| Crystal | Space group | Method | Result |
|---|---|---|---|
| rhombohedral Ta3V3Ir2 | R32 | r2SCAN | energy above the hull (EAH) 26 meV/atom; cohesive energy of the solid 7.04 eV per atom; density of states at the Fermi level 0.43 per eV per atom; bare Sommerfeld coefficient 8.16 mJ/(mol K²); theoretical density 14.68 g/cc; ΔH_f (incl. SOC) -0.546 eV per atom |
| tetragonal HfNbCu2Sn4 | P4mm | r2SCAN | energy above the hull (EAH) 56 meV/atom; cohesive energy of the solid 4.31 eV per atom; density of states at the Fermi level 0.23 per eV per atom; bare Sommerfeld coefficient 4.32 mJ/(mol K²); theoretical density 9.45 g/cc; ΔH_f (incl. SOC) -0.101 eV per atom |
| cubic Y4MgIr | F-43m | r2SCAN | energy above the hull (EAH) 1 meV/atom; cohesive energy of the solid 4.66 eV per atom; density of states at the Fermi level 1.02 per eV per atom; bare Sommerfeld coefficient 14.34 mJ/(mol K²); theoretical density 5.79 g/cc; ΔH_f (incl. SOC) -0.439 eV per atom |
| tetragonal Ce4YN5 | I4/mmm | r2SCAN | energy above the hull (EAH) 12 meV/atom; cohesive energy of the solid 6.13 eV per atom; density of states at the Fermi level 0.82 per eV per atom; bare Sommerfeld coefficient 19.4 mJ/(mol K²); theoretical density 7.44 g/cc |
| trigonal YSc2As3 | P-3m1 | r2SCAN | energy above the hull (EAH) 16 meV/atom; cohesive energy of the solid 5.12 eV per atom; density of states at the Fermi level 0.10 per eV per atom; bare Sommerfeld coefficient 1.38 mJ/(mol K²); theoretical density 5.10 g/cc |
| FeGa5 | I4/mcm | r2SCAN | energy above the hull (EAH) 57 meV/atom; cohesive energy of the solid 3.15 eV per atom; density of states at the Fermi level 0.34 per eV per atom; bare Sommerfeld coefficient 4.86 mJ/(mol K²); theoretical density 7.00 g/cc |
| Ca2Rh2Ga3Sn | Cm | r2SCAN | energy above the hull (EAH) 41 meV/atom; cohesive energy of the solid 4.04 eV per atom; density of states at the Fermi level 0.46 per eV per atom; bare Sommerfeld coefficient 8.72 mJ/(mol K²); theoretical density 6.44 g/cc; ΔH_f (incl. SOC) -0.687 eV per atom |
| Er2CdGe2 | P4/mbm | r2SCAN | energy above the hull (EAH) 0.0 meV/atom; density of states at the Fermi level 0.27 per eV per atom; bare Sommerfeld coefficient 3.20 mJ/(mol K²); theoretical density 9.11 g/cc |